Simulation summary

According to r2SCAN+U+rVV10, CsMgTiI6 (space group C2) has a Ti–I nearest-neighbor distance of 2.82 Å, a Mg–I nearest-neighbor distance of 2.89 Å and a Cs–I nearest-neighbor distance of 3.77 Å.

At the r2SCAN+U level, the rubidium barium uranium oxide RbBaUO4 (space group No. 107) shows a highest spin moment in any atom-centred sphere of 0.87 μB.

According to DFT-HSE06, TmAgSn intermetallic (space group No. 186) has a thermoelectric power of the undoped crystal parallel to the a axis at 300 K of -11 μV K⁻¹, a thermoelectric power of the undoped crystal parallel to the a axis at 600 K of -22 μV K⁻¹, a thermoelectric power of the undoped crystal parallel to the a axis at 900 K of -29 μV K⁻¹, a c-axis Seebeck coefficient α_c (undoped, T = 300 K) of -10 μV K⁻¹, a c-axis Seebeck coefficient α_c (undoped, T = 600 K) of -18 μV K⁻¹ and a c-axis Seebeck coefficient α_c (undoped, T = 900 K) of -23 μV K⁻¹.

According to r2SCAN+rVV10 with HSE06 band edges, a Fm-3m SrO(100)/Fd-3m La2Hf2O7(110) heterostructure has a band offset VBM(SrO) − VBM(La2Hf2O7) of 0.580 eV and a band offset CBM(SrO) − CBM(La2Hf2O7) of -0.549 eV.

At the r2SCAN and r2SCAN+rVV10 level, the scandium gallium telluride ScGaTe3 (space group No. 62) shows an ion-clamped dielectric constant of 9.21, a vibrational part of the static dielectric constant of 4.32, an optical index n of 3.03, an optical birefringence of 0.255, a below-gap reflectance of 0.254 and an electronic polarisability of 27.6 Å³ per formula unit.

At the r2SCAN+rVV10 level, Nb3TeBr3Cl4 (space group No. 156) shows a density of 4.57 g/cc, a signed distance to the hull of all other phases (positive above) of 28 meV atom⁻¹ and an atomization energy per atom of 4.27 eV per atom.

At the DFT-r2SCAN level, PrSF (space group P4/nmm) (at 300 K) shows a lattice heat conductivity of 5.5 W/(m K), a k_L (no isotope scattering) of 5.5 W/(m K), a polycrystalline lattice thermal conductivity (100 nm grain size) of 3.9 W/(m K), a thermal diffusivity α (lattice only) of 2.7 mm²/s, a heat capacity at constant volume (C_v) of 2.04 MJ/(m³ K) and a heat-capacity-weighted mean anharmonic linewidth relative to frequency (%) of 2.0.

At the r2SCAN+U+rVV10 shifted to the HSE06 gap level, the thallium copper cobalt chloride TlCuCoCl4 (space group No. 82) shows a threshold energy for direct absorption of 1 per micrometer of 2.95 eV, a calculated onset–gap separation (E_onset − E_gap) of 0.05 eV, a threshold energy for direct absorption of 10 per micrometer of 3.30 eV, a coefficient of direct absorption for 589 nm light of 0.00 per μm and an ideal solar cell efficiency for a 0.5 μm thick absorber with direct absorption only of 5.0 %.

According to DFT-r2SCAN, NbPt2 intermetallic (space group No. 71) (ε_[010] = +3%, uniaxial) (remark: without LO-TO splitting) has a highest-frequency Γ mode without LO–TO splitting of 185 cm-1.

At the r2SCAN+SOC level, electrons in ordered Cd0.5Zn0.5Te (space group No. 156) shows a largest ratio of power factor to scattering time at 300 K of 1.3 ×10¹⁰ W/(m K² s), a largest ratio of power factor to scattering time at 600 K of 3.5 ×10¹⁰ W/(m K² s) and a largest ratio of power factor to scattering time at 900 K of 7.8 ×10¹⁰ W/(m K² s).

According to r2SCAN with HSE06 band edges, an As-on-Cu antisite defect (AsCu) in Cu4KAsS4 (space group No. 4) (2a site at x = 0.42, y = 0.12, z = 0.87, growth conditions giving the lowest defect formation energy) has an E_form at the VBM (q = 0) of 2.09 eV, an E_form at the VBM (q = -1) of 3.49 eV and an E_form at the VBM (q = -2) of 5.03 eV.

At the DFT-r2SCAN level, the manganese gallium selenide Mn5GaSe8 (space group No. 216) shows a magnetic moment of 0.86 Bohr magnetons per atom.

According to DFT-r2SCAN, Gd3CuSiS7 (space group P63) has a Pugh ratio (K/G) of 1.89, a longitudinal sound velocity v_L of 4.84 km s⁻¹, a transverse wave speed c_T of 2.70 km s⁻¹, a Debye sound velocity v_D of 3.01 km s⁻¹, a T_Debye of 327 K and a minimum lattice thermal conductivity of 0.76 W/(m K).

At the r2SCAN+rVV10 level, Ag2Br4Cl (space group C2/m) shows a Fermi-level DOS projected onto Ag 4d orbitals (per eV per Ag atom) of 0.29, a Fermi-level DOS projected onto Br 4p orbitals (per eV per Br atom) of 0.24 and a Fermi-level DOS projected onto Cl 3p orbitals (per eV per Cl atom) of 0.28.

According to r2SCAN+rVV10, P6/mmm ZrB2(11-20) on Pnma LaInO3(110) (remark: this method failed a lab check: work of separation) has a work of interfacial separation of 2.76 J/m2.

According to DFT-r2SCAN, IrLaPH (space group No. 129) has a per-atom electron population of the occupied P(3p) states of 3.4, an occupied P 3p band center relative to the Fermi level of -5.23 eV, a per-atom electron population of the occupied H(1s) states of 1.2 and an occupied H 1s band center relative to the Fermi level of -4.30 eV.